Calculated properties

Ru6ZrY5 (Immm); r2SCAN; 450 nm reflectance: 36 %; 550 nm reflectance: 44 %; 633 nm reflectance: 49 %; 650 nm reflectance: 49 %
AlCoNi2 (F-43m); r2SCAN; 450 nm reflectance: 53 %; 550 nm reflectance: 54 %; 633 nm reflectance: 66 %; 650 nm reflectance: 67 %
SrBa2SiO (P4/mmm); r²SCAN+rVV10; 450 nm reflectance: 36 %; 550 nm reflectance: 37 %; 633 nm reflectance: 36 %; 650 nm reflectance: 37 %
L12 AgCu3 (Pm-3m); r2SCAN; 450 nm reflectance: 56 %; 550 nm reflectance: 66 %; 633 nm reflectance: 76 %; 650 nm reflectance: 80 %
U2PS (R-3m); r2SCAN; 450 nm reflectance: 29 %; 550 nm reflectance: 30 %; 633 nm reflectance: 37 %; 650 nm reflectance: 38 %
Sc4Cu2AuZn (R-3m); r2SCAN; 450 nm reflectance: 35 %; 550 nm reflectance: 37 %; 633 nm reflectance: 45 %; 650 nm reflectance: 46 %
CaSc5Se6 (C2/m); r2SCAN; 450 nm reflectance: 8 %; 550 nm reflectance: 19 %; 633 nm reflectance: 51 %; 650 nm reflectance: 55 %
La2SnSb4 (P-4m2); r²SCAN+rVV10; 450 nm reflectance: 48 %; 550 nm reflectance: 43 %; 633 nm reflectance: 41 %; 650 nm reflectance: 42 %
Rh3La7 (P63mc); r2SCAN; 450 nm reflectance: 52 %; 550 nm reflectance: 58 %; 633 nm reflectance: 61 %; 650 nm reflectance: 61 %
Ni4LaCaGe2 (P-6m2); r2SCAN; 450 nm reflectance: 43 %; 550 nm reflectance: 47 %; 633 nm reflectance: 48 %; 650 nm reflectance: 50 %
ScMo2AlC2 (P63/mmc); r2SCAN; 450 nm reflectance: 40 %; 550 nm reflectance: 42 %; 633 nm reflectance: 45 %; 650 nm reflectance: 46 %
IrLa3Sr (Imma); r2SCAN; 450 nm reflectance: 46 %; 550 nm reflectance: 54 %; 633 nm reflectance: 54 %; 650 nm reflectance: 53 %
TiPtAl (P-62m); r2SCAN; 450 nm reflectance: 56 %; 550 nm reflectance: 56 %; 633 nm reflectance: 57 %; 650 nm reflectance: 58 %
Ba2ZnGe3 (Fmmm); r2SCAN; 450 nm reflectance: 39 %; 550 nm reflectance: 43 %; 633 nm reflectance: 38 %; 650 nm reflectance: 37 %
Ru5Hf3B2 (P4/mbm); r2SCAN; 450 nm reflectance: 54 %; 550 nm reflectance: 49 %; 633 nm reflectance: 46 %; 650 nm reflectance: 46 %
Sc3Ru3Ge2B (P-62m); r2SCAN; 450 nm reflectance: 47 %; 550 nm reflectance: 49 %; 633 nm reflectance: 56 %; 650 nm reflectance: 57 %